Calculated properties

crystal	space group	method	remark	result
hexagonal La(CO3)F (lanthanum fluorocarbonate)	P-62m, hexagonal	HSE06	-	calculated Eg (direct) 7.03 eV; calculated SOC-corrected band gap 6.76 eV
monoclinic NaCa2ScTe4	P2/m, monoclinic	HSE06	-	calculated Eg (direct) 1.20 eV; calculated SOC-corrected band gap 0.92 eV; calculated spin-orbit-corrected direct band-gap energy 0.92 eV
triclinic C22H12MnO8	P-1, triclinic	HSE06	-	calculated Eg (direct) 3.29 eV
α-germanium nitride	-	HSE06	-	calculated Eg (direct) 3.91 eV; calculated SOC-corrected band gap 3.86 eV
KDyS2	R-3m	HSE06	4f levels left out	calculated Eg (direct) 3.97 eV
tetragonal CsLiWO4 (cesium lithium tungstate)	I-4, tetragonal	HSE06	-	calculated Eg (direct) 6.21 eV; calculated SOC-corrected band gap 6.20 eV; D_calc 4.39 g/cm^3; energy relative to competing phases -35 meV per atom
monoclinic RbTiTe2	C2/c, monoclinic	HSE06	-	calculated Eg (direct) 1.98 eV; calculated SOC-corrected band gap 1.91 eV
AuCrO2	R-3m	HSE06	-	calculated Eg (direct) 2.79 eV; calculated SOC-corrected band gap 2.13 eV
monoclinic Rb2Ag2PdCl6	C2/m, monoclinic	HSE06	-	calculated Eg (direct) 2.91 eV; calculated SOC-corrected band gap 2.81 eV
monoclinic C10H12N2O10S2Zn	P21/c, monoclinic	r2SCAN+rVV10	-	calculated Eg (direct) 3.88 eV
monoclinic C10H14CuO4	P21/c, monoclinic	HSE06	-	calculated Eg (direct) 3.69 eV
Ba2Mn2OSe2F2	I4/mmm	HSE06	-	calculated Eg (direct) 3.15 eV
orthorhombic Cs2NaAlSb2	Ibam, orthorhombic	HSE06	-	calculated Eg (direct) 1.87 eV; calculated SOC-corrected band gap 1.60 eV; calculated spin-orbit-corrected direct band-gap energy 1.68 eV
triclinic Li2BaTcCl8	P-1, triclinic	HSE06	-	calculated Eg (direct) 3.02 eV
tetragonal Ba3Sc2S6	I4/mmm, tetragonal	r2SCAN+rVV10	-	calculated Eg (direct) 1.30 eV
rhombohedral Na2LiLaBr6	R3, rhombohedral	HSE06	-	calculated Eg (direct) 5.69 eV; calculated SOC-corrected band gap 5.41 eV; calculated spin-orbit-corrected direct band-gap energy 5.60 eV
triclinic FeS2O6 (iron(II) dithionate)	P-1, triclinic	HSE06	-	calculated Eg (direct) 3.81 eV
orthorhombic CuV2O6 (copper metavanadate)	Pbam, orthorhombic	HSE06	-	calculated Eg (direct) 3.74 eV; D_calc 3.32 g/cm^3; energy relative to competing phases 16 meV per atom
cubic HfTcRhSn	F-43m, cubic	HSE06	-	calculated Eg (direct) 0.27 eV; calculated SOC-corrected band gap 0.25 eV; calculated spin-orbit-corrected direct band-gap energy 0.25 eV
monoclinic CaZn2(O2)(PO4)2	C2/c, monoclinic	HSE06	-	calculated Eg (direct) 3.45 eV
GdMnTeO6	C2/c	HSE06	-	calculated Eg (direct) 2.94 eV; calculated SOC-corrected band gap 2.85 eV
monoclinic brownmillerite Ca2Co2O5	P2/c, monoclinic	HSE06	-	calculated Eg (direct) 2.42 eV
orthorhombic Sr2CoPdO5	Cmc21, orthorhombic	HSE06	-	calculated Eg (direct) 1.27 eV
C10H10Ag3N3O12S2	Pc	HSE06	-	calculated Eg (direct) 4.04 eV; calculated SOC-corrected band gap 3.91 eV